According to HSE06, Cs2LiAgH4 (F-43m, #216) has a total magnetic moment of 0.00 μB per formula unit.
At the r2SCAN+rVV10 level, Ho4OsTe (Pnma) (remark: 4f moments left out) shows a total magnetic moment of 0.00 μB per formula unit.
According to r²SCAN, Pd3Bi (Pmma, #51) has a total magnetic moment of 0.00 μB per formula unit.
At the PBEsol level, Co2ZnPb (Immm) (remark: another spin order may be lower) shows a total magnetic moment of 0.63 μB per formula unit.
At the r2SCAN+D4 level, GaSe2 (P-1, #2) shows a total magnetic moment of 0.00 μB per formula unit.
At the r²SCAN level, HgNiF6 (R-3m, #166) shows a total magnetic moment of 0.00 μB per formula unit.
According to r2SCAN+U, Na4Cr5O10 (C2/m) (remark: the magnetic order is undecided) has a total magnetic moment of 0.00 μB per formula unit.
According to r2SCAN+U, BaGdFe4O7 (P21) has a total magnetic moment of 6.00 μB per formula unit.
At the r²SCAN level, V2O5 (P4/n, #85) shows a total magnetic moment of 0.00 μB per formula unit.
According to PBE, LaCoO3 (R-3c, #167) has a total magnetic moment of 0.00 μB per formula unit.
At the PBEsol level, Zr6Cr7 (R-3m, #166) shows a total magnetic moment of 0.00 μB per formula unit.
According to r²SCAN, Fe3AsP2 (P21/c, #14) has a total magnetic moment of 0.00 μB per formula unit.
At the r²SCAN level, TiNi6Al (P-6m2, #187) shows a total magnetic moment of 0.00 μB per formula unit.
At the r²SCAN level, Mn3Sn (Fm-3m, #225) shows a total magnetic moment of 3.38 μB per formula unit.
According to r²SCAN, NaOH·3H2O (Cm) has a total magnetic moment of 0.00 μB per formula unit.
At the r²SCAN level, Cu2CdSnO4 (P-3m1, #164) (remark: another spin order may be lower) shows a total magnetic moment of 0.60 μB per formula unit.